Simulation summary

According to DFT (r2SCAN), triclinic In<sub>4</sub>Sn<sub>3</sub>O<sub>12</sub> (P1) has a rigidity modulus of 68.4 GPa, a Young modulus of 183 GPa, a Poisson ratio of 0.33, a crystallographic density D<sub>x</sub> of 7.24 g cm⁻³, a bulk modulus B of 183 GPa and a universal anisotropy index A^U of 0.71. In experiments on In4Sn3O12 (rhombohedral, R-3), the density is 7.303 g/cm³ (calculated X-ray density, X-ray diffraction).